Computed values

Ag2MgMnO4 (P2/m) by r²SCAN+U => cell volume V (Z = 1) 94.80 Å³
Cu6 P5 Zr2 (R3̄m) by DFT (r2SCAN) => cell volume V (hexagonal axes, Z = 3) 583.4 Å³
Cl2 In1 Tl1 (Fm3̄m) by r²SCAN+rVV10 => cell volume V 433.3 Å³, number of atoms in the cell 16
F1 Li3 O4 Se1 (P4̄3m) by DFT (PBEsol) => cell volume V 100.2 Å³, number of formula units Z 1
C4 Ge2 Pb3 Sn3 (P3m1) by rev-vdW-DF2 => cell volume V (12 atoms) 261.5 Å³
As1 In1 P1 Sb1 (Pmm2) by PET-OMAD-S (machine-learned potential) => cell volume V (Z = 1) 88.95 Å³
Zr4S3Se2Te3 (P3m1) by rVV10 => cell volume V 319.8 Å³, number of formula units Z 1
Co4 In3 Ru1 (P4/mmm) by DFT (PBEsol) => cell volume V 112.1 Å³, number of formula units Z 1, volume per atom 14.01 Å³
Sc3Zn4Al2 (C2/m) by r²SCAN+D3(BJ)-ATM => cell volume V (Z = 2) 311.7 Å³
As2 In3 P1 (Imm2) by GFN1-xTB (tight binding) => cell volume V (12 atoms) 330.2 Å³
Au2 Mg3 Y2 (Cmmm) by hybrid DFT (HSE06) => cell volume V 338.6 Å³, number of formula units Z 2
Cs1 Hg1 Se3 Tb1 (Cmcm) by r²SCAN+rVV10 => cell volume V (24 atoms) 741.4 Å³
Fe6 Pd1 Pt1 (Fm3̄m) by DFT (r2SCAN) => cell volume V (32 atoms) 421.8 Å³
Al1 Ga1 Ni1 (Amm2) by HSE12s => cell volume V (Z = 4) 178.3 Å³
Te6 Ti5 (C2/m) by r²SCAN+rVV10 => cell volume V (22 atoms) 532.6 Å³
O8 Pb3 V2 (C2/c) by DFT (r2SCAN) => cell volume V (Z = 4) 801.3 Å³